DFT results

formula  space group  theory  net magnetic moment [μB/formula unit]
ramsdellite TiO2  Pnma  DFT-HSE06  0.00